Calculated properties

r²SCAN+rVV10 run on orthorhombic Ba2AgHfSe5 [Cmc2_1] finished: bare plasma frequency ωpl = 1.44 eV, vF,rms = 2.45 ×10⁵ m/s, ρ·λ = 61.3 ×10⁻¹⁶ Ω m², minimum plasma frequency = 0.52 eV, maximum Drude plasma frequency = 2.00 eV, resistivity–mean free path product along the best axis = 33.2 ×10⁻¹⁶ Ω m²